Computed values

When ScCu4ZnAl2 (P4/mmm) is calculated with r²SCAN, the bulk modulus is 120 GPa.